Computed values

ordered SnSe0.5S1.5 [R-3m] / r2SCAN+rVV10 / electron density of states mass 0.66 m_e / effective density of conduction states at 300 K 1.3e+19 per cm³ / distance to the next conduction band 0.00 eV / hole mass 1.1 m_e / hole density of states mass 5.2 m_e / effective density of valence states at 300 K 3e+20 per cm³